Computed values

r²SCAN gives Na₃Dy₃HfS₈ (space group R3̄m) a formation energy per atom of -2.08 eV per atom.